Computed values

Task: estimate the GGA-PBEsol result for Hg2ZnSeTe2 (Imm2).
Answer: bulk modulus 48 GPa

Task: estimate the r2SCAN+U+rVV10 result for monoclinic KLiFeBr$_{5}$ (potassium lithium iron bromide) (No. 15).
Answer: energy above hull 45 meV/atom and density 3.42 g/cm³

Task: estimate the r²SCAN result for VMnB4 (P6/mmm).
Answer: site moments (V) -0.40 μB and site moments (Mn) 2.61 μB

Q: What does r²SCAN give for orthorhombic As$_{2}$HfSe$_{2}$Zr (No. 44)?
A: The interband ε2 (0.5 eV) is 29, the interband ε2 (0.75 eV) is 13, the interband ε2 (1 eV) is 9.7, the interband ε2 (1.25 eV) is 9.7, the interband ε2 (1.5 eV) is 14 and the interband ε2 (2 eV) is 13.

Task: estimate the r²SCAN result for tetragonal intermetallic Ti$_{2}$RhPd (No. 123).
Answer: states at the Fermi level 0.81 per eV per atom

Q: What does r2SCAN shifted to the HSE06 gap give for AgIr2F11 (I4/mcm)?
A: The refractive index at long wavelengths is 2.53, the electronic permittivity is 6.42, the birefringence at long wavelengths is 0.921, the birefringence at 589 nm is 2.160, the onset of direct absorption at 1 per μm is 1.76 eV and the calculated onset above band gap is 0.00 eV.

Task: estimate the r²SCAN result for tetragonal intermetallic LaAu$_{3}$Ga$_{4}$ (No. 123).
Answer: formation energy -0.5 eV per atom

Task: estimate the r²SCAN result for CaLaGa (P63/mmc).
Answer: bulk modulus 42 GPa

Q: What does r²SCAN give for monoclinic intermetallic Zr$_{5}$Pt (No. 8)?
A: The permittivity at 633 nm (ε1) is -2.9 and the permittivity at 633 nm (ε2) is 23.

Task: estimate the r2SCAN+rVV10 shifted to the HSE06 gap result for tetragonal RbTl$_{2}$VSe$_{4}$ (rubidium thallium vanadium selenide) (No. 121).
Answer: calculated onset above band gap 0.03 eV, onset of direct absorption at 10 per μm 2.48 eV, direct absorption at 589 nm 0.00 per μm and efficiency of an ideal solar cell 0.5 μm thick by direct absorption 16.3 %

Q: What does r²SCAN give for BaYB12 (Fm-3m)?
A: The permittivity at 633 nm (ε1) is 4.8 and the permittivity at 633 nm (ε2) is 1.1.

Q: What does r2SCAN+rVV10 give for MgZrSnO4 (P21/c)?
A: The volume is 13 Å³ per atom.

Q: What does MACE-MPA-0 (machine-learned potential) give for hexagonal intermetallic Zr$_{3}$Co$_{2}$In$_{3}$ (No. 189)?
A: The volume is 19 Å³ per atom.

Task: estimate the r²SCAN result for trigonal intermetallic LaSc$_{2}$MgPt$_{2}$ (No. 164).
Answer: electrons per atom (filled shells, Pt 5d) 9.0 and band centre from the Fermi level (filled shells, Pt 5d) -3.55 eV

Task: estimate the r²SCAN result for orthorhombic Nb$_{2}$Si (niobium silicide) (No. 62).
Answer: unscreened plasma energy of free electrons 3.41 eV, least unscreened plasma energy over polarisations 2.96 eV, lowest plasmon 20.38 eV, sunlight absorbed by an opaque piece 42 %, daylight through a 10 nm film 19 % and width of hyperbolic range 0.00 eV

Q: What does r²SCAN give for monoclinic Zr$_{2}$TiNi$_{4}$As$_{4}$ (zirconium titanium nickel arsenide) (No. 6)?
A: The volume is 16 Å³ per atom.

Task: estimate the r²SCAN result for CaHg4F10 (I4/m).
Answer: distance to the next valence band 0.00 eV

Task: estimate the r²SCAN result for monoclinic Cs$_{2}$Na$_{2}$BaF$_{7}$ (cesium sodium barium fluoride) (No. 12).
Answer: formation energy -3.0 eV per atom

Q: What does r²SCAN give for rhombohedral intermetallic Sc$_{4}$Rh$_{2}$CuGa (No. 166)?
A: The states at the Fermi level per eV per atom of its element (Sc 3d) is 0.52, the states at the Fermi level per eV per atom of its element (Rh 4d) is 0.35, the states at the Fermi level per eV per atom of its element (Cu 3d) is 0.12, the states at the Fermi level per eV per atom of its element (Ga 4s) is 0.038 and the states at the Fermi level per eV per atom of its element (Ga 4p) is 0.40.

Q: What does r2SCAN+rVV10 give for a film of Y$_{4}$C$_{5}$(100) on ZrGe$_{2}$(010)?
A: The work of separation is 1.97 J/m², the shortest distance across is 2.62 Å and the contact potential is -0.242 eV.

Q: What does r2SCAN shifted to the HSE06 gap give for rhombohedral KAcO$_{2}$ (potassium actinium oxide) (No. 166)?
A: The refractive index at 589 nm (across c) is 1.88 and the refractive index at 589 nm (along c) is 1.80.

Task: estimate the r²SCAN result for Li4PdHfO6 (C2).
Answer: distance to the next valence band 0.12 eV

Q: What does r2SCAN + SOC give for trigonal MgCdTe$_{2}$ (magnesium cadmium telluride) (No. 156)?
A: The undoped Seebeck coefficient with scattering by density of states (900 K) is -917 μV/K.

Q: What does r2SCAN+U give for GaVO3 (P63/mmc)?
A: The energy above hull is 63 meV/atom and the density is 5.40 g/cm³.

Q: What does GGA-PBEsol give for monoclinic GeMoO$_{4}$ (No. 12)?
A: The density is 6.34 g/cm³, the energy above competing phases is 30 meV/atom and the states at Fermi level is 0.19 per eV per atom.

Q: What does r2SCAN shifted to the HSE06 gap give for monoclinic diprotactinium pentoxide (Pa$_{2}$O$_{5}$) (No. 15)?
A: The refractive index at long wavelengths is 2.00, the electronic permittivity is 4.00, the refractive index at 589 nm is 2.04, the birefringence at long wavelengths is 0.116, the birefringence at 589 nm is 0.120 and the Abbe number is 34.

Q: What does r²SCAN give for monoclinic intermetallic NbV$_{3}$Mo (No. 12)?
A: The bulk modulus is 167 GPa.

Q: What does r²SCAN give for Ca3AgGa (Cmcm)?
A: The interband ε2 (3 eV) is 5.5 and the interband ε2 (5 eV) is 4.4.

Q: What does AM05 give for cubic Ba$_{2}$UMgS$_{6}$ (barium uranium magnesium sulfide) (No. 225)?
A: The hole mass (harmonic mean over directions) is 0.636 m_e.

Task: estimate the r2SCAN+U result for the (01-12) surface of rhombohedral B$_{2}$NiO$_{6}$Ti (No. 148).
Answer: surface ionization energy 7.8 eV

Task: estimate the HSE06+D3 result for monoclinic hafnium trisulphide (HfS$_{3}$) (No. 11) (+1% strain applied along the [100] axis).
Answer: lowest optical phonon at the zone centre (negative if imaginary) 68.38 cm⁻¹

Task: estimate the r²SCAN result for substitutional molybdenum on the tantalum site (site 1 of 4) in trigonal C$_{4}$SiTa$_{4}$Ti$_{3}$ (No. 156) (site fraction 1/16).
Answer: density of states within about 0.4 eV of the Fermi level 0.445 states/eV per atom